We ran r2SCAN meta-GGA on a (100) slab of RbCuO2 [Cmcm, No. 63] (RbCuO2-terminated, with RbCuO2 beneath) and found that its out-of-plane displacement of outer copper atoms (positive away from the slab centre) is -0.18 Å, its out-of-plane displacement of outer oxygen atoms (positive away from the slab centre) is -0.21 Å and its out-of-plane displacement of outer rubidium atoms (positive away from the slab centre) is 0.00 Å.

When Au2BiP2 [Cmcm, No. 63] is calculated with r2SCAN meta-GGA, the DOS(EF) (with SOC) is 0.36 per eV per atom.

When Rb2KHgF6 [P-1, No. 2] is calculated with r2SCAN meta-GGA, the magnetic moment on the mercury atom is 0.35 μ_B.

We ran r2SCAN meta-GGA on Ti4Al3Ag [I4/mmm, No. 139] and found that its density ρ is 4.865 g/cm3, its mean nearest-neighbour (NN) spacing is 2.824 Å, its lattice parameter a is 5.647 Å, its lattice parameter c is 8.140 Å, its average distance from Al to its 12 nearest neighbors is 2.842 Å and its average distance from Ag to its 12 nearest neighbors is 2.842 Å.

When positive charge carriers (holes) in Ag2In2SiS6 [Cc, No. 9] is calculated with HSE06 + spin-orbit coupling, the thermopower S with 1e+18 carriers/cm³ at 300 K is 529 uV/K, the thermopower S with 1e+19 carriers/cm³ at 300 K is 334 uV/K, the thermopower S with 1e+20 carriers/cm³ at 300 K is 163 uV/K and the thermopower S with 1e+21 carriers/cm³ at 300 K is 81 uV/K.

When RuSi2 [Cmce] (at 300 K) is calculated with r2SCAN meta-GGA, the median MFP of heat-carrying phonons is 65 nm, the median group velocity of heat-carrying phonons is 4.1 km/s and the median τ of heat-carrying phonons is 15 ps.

We ran r2SCAN meta-GGA on FeAl2Si2 [C2/m, No. 12] and found that its largest local moment is 0.93 μ_B, its volume magnetization μ0M is 0.00 T, its absolute spin polarisation at the Fermi level is 0.00 % and its lowest energy among non-FM spin configurations, referenced to FM is -11 meV per magnetic atom.

When IrBr2Cl [C2/m, No. 12] is calculated with r²SCAN+rVV10, the m*e (∥ layers) is 2.0 m₀, the electron DOS mass mde is 2.7 m₀, the NC (300 K) is 1.1e+20 cm⁻³, the spacing of the two lowest CBs is 0.10 eV, the effective mass (holes) is 2.7 m₀ and the in-plane hole effective mass is 2.5 m₀.

When a (110) slab of NiSn6Bi [C2/m, No. 12] (thickness t = 10.3 Å) is calculated with HISS, the calculated band-gap energy is 0.00 eV.

When MnH2I5 [P1, No. 1] is calculated with r²SCAN+U+rVV10, the hull distance is 111 meV/atom, the density ρ is 4.64 g/cm3 and the formation energy per atom including spin-orbit coupling is -0.201 eV/atom.

We ran r2SCAN meta-GGA on Ti3Co2Al3 [P-62m, No. 189] and found that its elastic modulus c11 is 257 GPa, its elastic modulus c12 is 91.5 GPa, its elastic modulus c13 is 80.7 GPa, its elastic modulus c33 is 224 GPa and its elastic modulus c44 is 89.7 GPa.

We ran r²SCAN+rVV10 on tetragonal BaTiO3(210) grown on orthorhombic SnS(100) and found that its shortest distance across the interface is 2.15 Å.

We ran GGA-PBEsol on SrIrRu [Imma] and found that its elastic-constant Debye temperature TD is 239.4 K.

When n-type conduction in dilead silicate [P-1, No. 2] is calculated with r²SCAN + spin-orbit coupling, the thermopower S with 1e+18 carriers/cm³ at 600 K is -657 uV/K, the thermopower S with 1e+19 carriers/cm³ at 600 K is -460 uV/K, the thermopower S with 1e+20 carriers/cm³ at 600 K is -270 uV/K and the thermopower S with 1e+21 carriers/cm³ at 600 K is -102 uV/K.

We ran r²SCAN+U on Bi2FeInO6 [R3] and found that its density ρ is 8.39 g/cm3.

We ran r²SCAN+rVV10 on K2OsO2Br4 [I4/mmm, No. 139] and found that its hull distance is 35 meV/atom, its energy of cohesion is 3.69 eV/atom, its density ρ is 4.43 g/cm3 and its formation energy per atom including spin-orbit coupling is -1.238 eV/atom.

When I41/a SrZnF4(112) on I-42d SiO2(110) is calculated with r²SCAN+rVV10, the shortest distance across the interface is 1.62 Å.

We ran r²SCAN+rVV10 shifted to the HSE06 gap on Na3TbBi2Se6 [C2/m, No. 12] (remark: 4f levels left out) and found that its calculated absorption threshold measured from the band-gap energy is 0.48 eV, its photon energy hν at the 10 per micron onset of direct absorption is 2.97 eV, its direct optical absorption coefficient α at λ = 589 nm is 0.00 per μm and its ideal solar cell efficiency for a 0.5 μm thick absorber with direct absorption only is 5.7 %.

We ran r2SCAN meta-GGA on CrZr2Se4 [C2/m, No. 12] and found that its magnitude of e²qQ/h at the Zr site is 16.0 MHz and its highest nuclear quadrupole resonance frequency of zirconium is 4.79 MHz.

We ran r2SCAN meta-GGA on MoReIrGe [F-43m, No. 216] (same cell size and shape as MoMnIrGe) and found that its electronic density of states near the Fermi level (within about 0.2 eV) is 0.929 states/eV per atom, its average Fermi velocity is 3.021 10⁵ m/s, its polycrystalline shear modulus in the Voigt-Reuss-Hill approximation is 23.40 GPa, its E_VRH is 68.62 GPa, its C11 is 353.2 GPa and its C12 is 334.5 GPa.

When positive charge carriers (holes) in TiSi2-type RuAl2 is calculated with HSE06 + spin-orbit coupling, the (S²σ/τ)_max at T = 300 K is 2.4 ×10¹⁰ W/(m K² s), the (S²σ/τ)_max at T = 600 K is 6.4 ×10¹⁰ W/(m K² s) and the (S²σ/τ)_max at T = 900 K is 14 ×10¹⁰ W/(m K² s).

When La3FeC4 [C2/m, No. 12] is calculated with r2SCAN meta-GGA, the elastic modulus c11 is 232 GPa, the elastic modulus c12 is 36.6 GPa, the elastic modulus c13 is 77.2 GPa, the elastic modulus c22 is 135 GPa, the elastic modulus c23 is 61.0 GPa and the elastic modulus c33 is 119 GPa.

When WNi2Rh [I-4m2, No. 119] is calculated with r2SCAN meta-GGA, the density of electronic states at εF is 0.63 per eV per atom.

When a 2D sheet of ordered In0.5Ga0.5S0.5Se0.5 [Cm, No. 8] (3L) is calculated with PET-OMat-S+D3(BJ) (machine-learned potential), the energy of cleavage is 0.42 J/m^2.